Computed values

Compound; Space group; Functional; Remark; Result
Ni3PtPd3Al; C2/c; r2SCAN; another spin order may be lower; magnetic moment 2.65 μB per formula unit
Bi6 Br2 La1 Sr7; P4/mmm; r2SCAN+rVV10; -; total magnetic moment per formula unit 0.00 μB
Sc3Co2; C2/m; r2SCAN; -; magnetic moment 0.00 μB per formula unit
Ag1 Co1 Ge2 La1; I-4m2; RPBE; another spin order may be lower; magnetic moment 1.36 μB per formula unit
Ga2 Mg1 S4; R-3m; r2SCAN+rVV10; -; total spin moment 0.00 μB/formula unit
Ca1 Cd2 F1 H1 Hg2 O5; C2/m; r2SCAN+rVV10; -; net magnetic moment 0.00 μB per formula unit
Mg1 Ni14 Ta1; P4/mmm; r2SCAN; -; total spin moment 7.21 μB per formula unit
AgTaTeO6; Pna21; r2SCAN; -; net magnetic moment 0.00 μB/formula unit
Co5Ni4; I4/mmm; r2SCAN; -; total magnetic moment 11.80 μB per formula unit
Bi2 Sb4 Se2 Te7; P-3m1; r2SCAN+D4; -; net magnetic moment 0.00 μB per formula unit
O5 P1 W1; C2/c; r2SCAN+U; -; total magnetic moment 0.00 μB per formula unit
Ag2 Ca1 Eu2; R-3; r2SCAN; -; magnetic moment per formula unit 15.13 μB
Cd1 Ge2 Se2; P-3m1; r2SCAN+rVV10; -; net magnetic moment 0.00 μB/formula unit
As1 Cs1 S3; P2_1; r2SCAN+rVV10; -; net moment per formula unit 0.00 μB
Bi1 Nb6 S8; P-3; r2SCAN; -; total magnetization 0.00 μB per formula unit
La1 Pd2 Zn2; I4/mmm; r2SCAN; -; net moment 0.00 μB/formula unit
S5 Te1 V2 Zr1; P3m1; PBEsol+SOC; another spin order may be lower; total magnetization per formula unit 1.51 μB
Cu1 Gd1 O2; R-3m; r2SCAN+U+rVV10; -; total magnetic moment 0.00 μB per formula unit
Al53 In1 N54; R3; r2SCAN; -; total magnetization per formula unit 0.00 μB
Ge3 V5; I4/mcm; optB86b-vdW; -; total spin moment 0.00 μB per formula unit
Cr1 Ni2 O8 W1; Pmmn; r2SCAN; -; magnetic moment 0.00 μB/formula unit
Am1 Co1 Fr1 Se3; Cmcm; r2SCAN+rVV10; -; magnetic moment 0.00 μB/formula unit
MgGa2GeSb4; I-42m; r2SCAN+rVV10; -; total magnetization per formula unit 0.00 μB
1T-PdTe2; -; r2SCAN+rVV10; -; magnetic moment per formula unit 0.00 μB
Ir1 Mn1 Sn1; F-43m; BLYP; in its own antiferromagnetic order; total spin moment per formula unit 0.00 μB
Co2 V1; Immm; LDA; another spin order may be lower; net moment per formula unit 0.97 μB
Au1 Co3; Pm-3m; PBE; another spin order may be lower; total spin moment per formula unit 5.25 μB
CuMgNi3O5; C2/m; r2SCAN; -; total magnetic moment 0.00 μB per formula unit
Se8 Sn1 V1 W2; P3m1; TM; another spin order may be lower; net moment 1.14 μB/formula unit
F2 Hg1; P4_2/mnm; r2SCAN+rVV10; -; magnetic moment per formula unit 0.00 μB
Br10 C2 Ca1 Li1 Pr5; Cm; r2SCAN; 4f moments left out; magnetic moment 0.00 μB per formula unit
Cu1 Fe2 O6 Sr3; P4/mmm; PBE; another spin order may be lower; total magnetization 6.03 μB per formula unit